First-principles data

crystal; space group; system; theory; result
ordered Mg0.5Cd0.5I2; I-4, #82; temperature: 300; self-consistent phonons (a learned potential corrected by r²SCAN+rVV10, on DFT's structure as the potential relaxed it when warm); "vibrational entropy at room temperature from SCPH with an r2SCAN-corrected machine-learning potential 150.6 J/(mol K); temperature above which the structure is dynamically stable by SCPH with a machine-learning potential corrected to r2SCAN 0.0 K; anharmonicity measure σ^A at room temperature without zero-point motion (SCPH, r2SCAN-corrected potential) 0.29"
Cd1 Mg2 S3; Fdd2, #43; -; self-consistent phonons (a learned potential corrected by r²SCAN+rVV10, on DFT's structure as the potential relaxed it when warm); "vibrational entropy at room temperature from SCPH with an r2SCAN-corrected machine-learning potential 171.6 J/(mol K); vibrational contribution to the free energy at room temperature by SCPH with an interatomic potential corrected to the r2SCAN level -2.5 meV per atom; equilibrium volume at room temperature (SCPH, r2SCAN-corrected MLIP) 23.44 A^3/atom; anharmonicity score σ^A at room temperature from SCPH using an r2SCAN+rVV10-corrected MLIP 0.237"